Calculated properties

Task: estimate the r2SCAN result for MnTiH in Pmma, orthorhombic.
Answer: ρ_calc 5.55 g/cm^3, E_coh per atom 3.66 eV atom⁻¹ and DOS at the Fermi level 0.61 per eV per atom

Task: estimate the r2SCAN result for Cr2FeS4 in C2/m, monoclinic.
Answer: ρ_calc 4.06 g/cm^3, E_compound − E_competing phases 30 meV per atom and E_coh per atom 4.25 eV atom⁻¹
As measured, Cr2FeS4 (daubréelite, Fd-3m) has a density of 3.866 g/cm³ (X-ray density).

Task: estimate the r2SCAN+D4 result for La2Ge2Se in R-3m.
Answer: ρ_calc 6.46 g/cm^3, E_compound − E_competing phases 7 meV per atom and DOS at the Fermi level 0.39 per eV per atom

Task: estimate the r2SCAN+rVV10 result for Ba2PI in R-3m, rhombohedral.
Answer: ρ_calc 4.50 g/cm^3, E_compound − E_competing phases -84 meV per atom and E_coh per atom 4.07 eV atom⁻¹
In the lab, it shows a density of 4.48 g/cm³ (anti-α-NaFeO2 type).

Q: What does r2SCAN give for Zr5Si3C in P63/mcm?
A: The ρ_calc is 5.89 g/cm^3, the E_compound − E_competing phases is 27 meV per atom, the E_coh per atom is 6.49 eV atom⁻¹ and the DOS at the Fermi level is 0.57 per eV per atom.

Q: What does r2SCAN give for MgZn3GaAsSe4 in R3m?
A: The ρ_calc is 4.83 g/cm^3, the E_compound − E_competing phases is 23 meV per atom and the E_coh per atom is 3.07 eV atom⁻¹.

Task: estimate the r2SCAN+rVV10 result for amorphous Ga74Al26 oxide (remark: a learned potential made the glass).
Answer: density d 4.82 g/cm^3

Task: estimate the r2SCAN result for LiSbTeO6 in P-31c, trigonal.
Answer: ρ_calc 5.34 g/cm^3, E_compound − E_competing phases -5 meV per atom and E_coh per atom 4.04 eV atom⁻¹

Q: What does r2SCAN+rVV10 give for amorphous Sb23Ge21Te56 (remark: a learned potential made the glass)?
A: The volumetric mass density is 5.736 g/cm^3, the elastic modulus is 23.714 GPa, the mean coordination number is 2.810, the average bond length is 2.825 Å and the formation energy is 0.030 eV atom⁻¹.

Task: estimate the r2SCAN result for Al3Fe in P42/mnm, tetragonal.
Answer: ρ_calc 3.73 g/cm^3, E_compound − E_competing phases 19 meV per atom and E_coh per atom 4.07 eV atom⁻¹
Experiment gives Al3Fe (C2/m) a density of 3.896 g/cm³.

Task: estimate the r2SCAN+U result for CrV2O5 in Cc.
Answer: ρ_calc 4.78 g/cm^3 and E_compound − E_competing phases -4 meV per atom

Task: estimate the r2SCAN+rVV10 result for ordered Ga0.25Al0.75Sb in P-43m, cubic.
Answer: ρ_calc 4.56 g/cm^3, E_compound − E_competing phases 2 meV per atom and E_coh per atom 3.41 eV atom⁻¹